DFT results

Co₂AlSn (Fm3̄m) by the RPA on formation and cohesion (on r²SCAN's orbitals) (remark: from ferromagnetic hcp Co and white Sn) → formation energy E_f at the RPA level -0.17 eV/atom
Ba2Hg (I4/mmm) by the RPA on formation and cohesion (on r²SCAN's orbitals) (remark: from solid Hg) → formation energy E_f at the RPA level -0.40 eV/atom